Calculated properties

a-AlO (atomic ratio Al:O = 40:60), Co on the Al site, arithmetic mean over sites / HSE06 (remark: this method failed its lab check; a learned potential made the glass; only 2 of 6 sites gave a value) / effective U for charge state 0 1.84 eV
a-AlNO (atomic ratio Al:N:O = 42.9:14.3:42.9), F on the O site, arithmetic mean over sites / HSE06 (remark: this method failed its lab check in oxides; a learned potential made the glass; only 2 of 6 sites gave a value) / effective U for charge state 0 -0.82 eV
a-ZrO (atomic ratio Zr:O = 33.3:66.7), interstitial Co atom, arithmetic mean over sites / HSE06 (remark: this method failed its lab check; a learned potential made the glass) / effective U for charge state +3 0.86 eV / effective U for charge state +2 2.08 eV / effective U for charge state +1 0.76 eV
amorphous HfO2, V on Hf's site, mean over sites / HSE06 (remark: this method failed its lab check; a learned potential made the glass) / effective U for charge state 0 0.94 eV / effective U for charge state -1 1.65 eV